Simulation summary

Within GGA-PBEsol, LaTaO4 (space group I4_1/a, no. 88) is found to have a unit-cell volume of 331.6 Å³ and a number of formula units Z of 4.
Within GGA-PBEsol, Ti2AgB2 (space group Cmmm) is found to have a unit-cell volume of 116.1 Å³ and a number of atoms in the cell of 10.
Within r2SCAN+rVV10, BOS (space group P1) is found to have a unit-cell volume (Z = 2) of 88.08 Å³ and a volume per atom of 14.68 Å³.
cubic SrVO3 was studied in r2SCAN+rVV10, where its unit-cell volume (Z = 1) equals 56.20 Å³.